According to first-order quasi-harmonic phonons in HSE06 (with r²SCAN's k-mesh correction), magnesium zirconate (MgZrO3) (space group R3c, #161) has a Reuss bulk modulus B_R at room temperature (HSE06) of 158.6 GPa, a mean linear thermal expansion coefficient from 300 to 1000 K calculated with HSE06 of 9.6 ppm/°C, a HSE06 direction-averaged linear CTE at room temperature of 8.0 ppm/°C, a mode-averaged Gruneisen parameter ⟨γ⟩ from HSE06 at room temperature of 1.40, a C_p(300 K) from HSE06 of 96.0 J/(mol K) and an isochoric temperature derivative of pressure at room temperature from the HSE06 hybrid functional of 3.84 MPa/K.
According to first-order quasi-harmonic phonons in HSE06 (with r²SCAN's k-mesh correction), double perovskite NaLa2TaO6 has a Reuss bulk modulus B_R at room temperature (HSE06) of 89.6 GPa, a mean linear thermal expansion coefficient from 300 to 1000 K calculated with HSE06 of 12.6 ppm/°C, a HSE06 direction-averaged linear CTE at room temperature of 11.4 ppm/°C, a mode-averaged Gruneisen parameter ⟨γ⟩ from HSE06 at room temperature of 1.34, a C_p(300 K) from HSE06 of 206 J/(mol K) and an isochoric temperature derivative of pressure at room temperature from the HSE06 hybrid functional of 3.24 MPa/K.
According to first-order quasi-harmonic phonons in HSE06 (with r²SCAN's k-mesh correction), ZnAl2GeN4 (space group I-42m, #121) has a Reuss bulk modulus B_R at room temperature (HSE06) of 195.5 GPa, a mean linear thermal expansion coefficient from 300 to 1000 K calculated with HSE06 of 5.1 ppm/°C, a HSE06 direction-averaged linear CTE at room temperature of 3.5 ppm/°C, a mode-averaged Gruneisen parameter ⟨γ⟩ from HSE06 at room temperature of 0.82, a C_p(300 K) from HSE06 of 130.4 J/(mol K) and an isochoric temperature derivative of pressure at room temperature from the HSE06 hybrid functional of 2.04 MPa/K.
At the first-order quasi-harmonic phonons in HSE06 (with r²SCAN's k-mesh correction) level, Mg4P6N12Te (space group P6_3mc, #186) shows a Reuss bulk modulus B_R at room temperature (HSE06) of 149.6 GPa, a mean linear thermal expansion coefficient from 300 to 1000 K calculated with HSE06 of 3.0 ppm/°C, a HSE06 direction-averaged linear CTE at room temperature of 1.5 ppm/°C, a mode-averaged Gruneisen parameter ⟨γ⟩ from HSE06 at room temperature of 0.39, a C_p(300 K) from HSE06 of 347 J/(mol K) and an isochoric temperature derivative of pressure at room temperature from the HSE06 hybrid functional of 0.68 MPa/K.
According to first-order quasi-harmonic phonons in HSE06 (with r²SCAN's k-mesh correction), Mg2CdO3 (space group P-3m1) has a Reuss bulk modulus B_R at room temperature (HSE06) of 147.8 GPa, a mean linear thermal expansion coefficient from 300 to 1000 K calculated with HSE06 of 14.0 ppm/°C, a HSE06 direction-averaged linear CTE at room temperature of 12.1 ppm/°C, a mode-averaged Gruneisen parameter ⟨γ⟩ from HSE06 at room temperature of 1.75, a C_p(300 K) from HSE06 of 123.0 J/(mol K) and an isochoric temperature derivative of pressure at room temperature from the HSE06 hybrid functional of 5.49 MPa/K.
According to first-order quasi-harmonic phonons in HSE06 (with r²SCAN's k-mesh correction), Ga2TeS2 (space group I4_1md, #109) has a Reuss bulk modulus B_R at room temperature (HSE06) of 27.4 GPa, a mean linear thermal expansion coefficient from 300 to 1000 K calculated with HSE06 of 9.7 ppm/°C, a HSE06 direction-averaged linear CTE at room temperature of 9.0 ppm/°C, a mode-averaged Gruneisen parameter ⟨γ⟩ from HSE06 at room temperature of 0.53, a C_p(300 K) from HSE06 of 114.0 J/(mol K) and an isochoric temperature derivative of pressure at room temperature from the HSE06 hybrid functional of 0.75 MPa/K.
At the first-order quasi-harmonic phonons in HSE06 (with r²SCAN's k-mesh correction) level, magnesium niobate (MgNb2O6) (space group Pbcn, #60) shows a Reuss bulk modulus B_R at room temperature (HSE06) of 142.3 GPa, a mean linear thermal expansion coefficient from 300 to 1000 K calculated with HSE06 of 8.3 ppm/°C, a HSE06 direction-averaged linear CTE at room temperature of 6.8 ppm/°C, a mode-averaged Gruneisen parameter ⟨γ⟩ from HSE06 at room temperature of 1.10, a C_p(300 K) from HSE06 of 167.4 J/(mol K) and an isochoric temperature derivative of pressure at room temperature from the HSE06 hybrid functional of 2.96 MPa/K.
According to first-order quasi-harmonic phonons in HSE06 (with r²SCAN's k-mesh correction), magnesium germanium arsenide (MgGeAs2) (space group I-42d, #122) has a Reuss bulk modulus B_R at room temperature (HSE06) of 58.4 GPa, a mean linear thermal expansion coefficient from 300 to 1000 K calculated with HSE06 of 5.8 ppm/°C, a HSE06 direction-averaged linear CTE at room temperature of 5.2 ppm/°C, a mode-averaged Gruneisen parameter ⟨γ⟩ from HSE06 at room temperature of 0.59, a C_p(300 K) from HSE06 of 92.0 J/(mol K) and an isochoric temperature derivative of pressure at room temperature from the HSE06 hybrid functional of 0.91 MPa/K.